DFT results

Task: estimate the DFT (r2SCAN) result for ordered Ag2Te0.5Se2.5 (space group I4/m).
Answer: constant-volume heat capacity at 50 K 68.0 J/(mol K), constant-volume heat capacity at 100 K 104.0 J/(mol K), constant-volume heat capacity at 200 K 119.0 J/(mol K), constant-volume heat capacity at 298 K 122.0 J/(mol K), constant-volume heat capacity at 600 K 124.0 J/(mol K) and constant-volume heat capacity at 1000 K 124.5 J/(mol K)